Calculated properties

compound  symmetry  case  functional  remark  result  experiment
Ti2Pt3  C2/m  -  r²SCAN  -  lowest optical phonon frequency at Γ (imaginary shown as negative) 93.94 cm^-1  -
tetragonal Ba$_4$Zn$_4$Ge$_{19}$  I$\bar{4}$2m, #121  -  r²SCAN  -  bulk modulus B 60 GPa  -
InSb4Te7  P-3m1  -  r2SCAN+rVV10  -  mass density 6.43 g/cc; E$_{compound}$ − E$_{competing}$ phases 19 meV atom⁻¹; cohesion energy 2.78 eV/atom; total density of states (TDOS) at E$_F$ 0.26 per eV per atom  -
cubic Mo$_3$Ni$_2$N  P4$_1$32, #213  $\mathrm{S_{N}}$, substituted fraction x = 1/4  GGA-PBEsol  -  energy of substitution 2.70 eV  -
tetragonal Ba$_2$Au$_3$ZnSb$_4$  P$\bar{4}$m2, #115  -  r2SCAN+rVV10  -  plasma frequency ω$_p$ 3.99 eV; root-mean-square Fermi velocity 8.40 ×10⁵ m/s; ρ$_0$ × λ 28.2 ×10⁻¹⁶ Ω m²; ħω_p,min 1.90 eV; highest plasma frequency ω$_p$ in any direction 4.69 eV; best-axis ρλ 20.9 ×10⁻¹⁶ Ω m²  -
hexagonal WPt$_5$  P$\bar{6}$2m, #189  [1$\bar{1}$00] axis strained uniaxially by +2%  GGA-PBEsol  without LO-TO splitting  highest optical phonon frequency at Γ 189 cm^-1  -
orthorhombic MnCuAu$_2$  Pmmn, #59  -  r²SCAN  -  average net Bader charge per Mn atom 1.02 e; average net Bader charge per Cu atom 0.22 e; average net Bader charge per Au atom -0.62 e  -
rock salt PbTe  Fm$\bar{3}$m, #225  -  HSE06+D3  -  enthalpy of formation -0.44 eV/atom  formation enthalpy -69.1 kJ/mol
rhombohedral Hf$_4$C$_3$S  R$\bar{3}$m, #166  $\mathrm{O_{i}}^{×}$, 32-site supercell, all Δμ = 0 relative to the elemental phases  SevenNet-0 (machine-learned potential)  -  defect formation energy -0.78 eV  -
monoclinic KCe$_3$S$_6$  P2$_1$/m, #11  -  HSE  -  calculated minimum vertical gap between the valence and conduction bands 0.65 eV  -
orthorhombic PdPtAuTe$_4$  Imma, #74  -  r2SCAN+rVV10  -  reflectance (λ = 450 nm) 51 %; reflectance (λ = 550 nm) 47 %; reflectance (λ = 633 nm) 49 %; reflectance (λ = 650 nm) 50 %  -
KPdHfF7  Pnna  -  r2SCAN shifted to the HSE06 gap  -  refractive index at 589 nm for light polarized along a 1.62; n (E ∥ b, λ = 589 nm) 1.55; refractive index n$_c$ at 589 nm 1.56  -
rhombohedral CrP$_2$Se$_6$  R3, #146  T = 600 K  r2SCAN+rVV10  metallic, and in good metals electrons carry most of the heat; the lattice part leaves out scattering by electrons, so may be too high  lattice contribution to the thermal conductivity along a within one grain of size 100 nm 1.7 W/mK; b-axis κ$_{ph}$ within one 100 nm crystallite 1.7 W/mK; phonon thermal conductivity in the c direction inside one 100 nm grain 0.37 W/mK  -
plattnerite (PbO$_2$)  -  -  r²SCAN  -  Pb–O nearest-neighbor distance 2.17 Å  -
monoclinic La$_2$Ru$_2$Al  C2/c, #15  -  r²SCAN  -  second-order elastic constant C$_{44}$ 32.8 GPa; second-order elastic constant C$_{55}$ 35.4 GPa; second-order elastic constant C$_{66}$ 31.3 GPa; second-order elastic constant C$_{15}$ -2.9 GPa; second-order elastic constant C$_{25}$ 11.7 GPa; second-order elastic constant C$_{35}$ 9.3 GPa  -
amorphous Ge25Sb25Se50  -  -  r2SCAN+rVV10  a learned potential made the glass; this method failed its lab check; its conductivities tend to be low  Allen-Feldman thermal conductivity at 300 K 0.169 W/mK; coefficient of thermal diffusivity at 300 K 0.122 mm²/s  -